Simulation summary

- Cd2BiI (space group I-42d, #122): r²SCAN+rVV10 shifted to the HSE06 gap calculated blueshift of the absorption onset from the bandgap 0.10 eV, E_onset (direct absorption, α = 10/μm) 1.91 eV, linear absorption coefficient (direct transitions, 589 nm) 17 per μm, ideal solar conversion efficiency of a 0.5 micron thick PV cell without phonon-assisted absorption 15.8 %
- Ruddlesden–Popper NaNdTiO4 (space group P4/nmm, #129), Zr atom occupying a Nd lattice site (Zr_Nd), in the growth that favours it most: r²SCAN with HSE06 band edges (remark: further charges may be stable; The perfect crystal gains by a distortion that a defect or a carrier set off in another calculation, so it is probably unstable at 0 K, and these numbers are for the undistorted form) formation energy for EF in the middle of the band gap -0.83 eV
- TlGeI3 (space group Pnma, #62), neutral Ge vacancy (V_Ge), 40-atom cell: DD-r²SCANH calculated widest DOS gap near the Fermi level EF 1.998 eV, calculated energy gap between occupied and unoccupied states 0.749 eV
- paramontroseite vanadium dioxide, -1.6% biaxial strain in the (010) plane: HSE06 maximum atom-resolved spin moment 0.809 μB